When YNiB4 in Cmmm is calculated with DFT (r2SCAN), the field gradient Vzz (Y) is 0.07 ×10²¹ V/m², the field gradient's asymmetry (Y) is 0.34, the field gradient Vzz (Ni) is 2.88 ×10²¹ V/m², the field gradient's asymmetry (Ni) is 0.37, the quadrupole coupling size (Ni) is 11.3 MHz and the highest NQR line (Ni) is 5.77 MHz.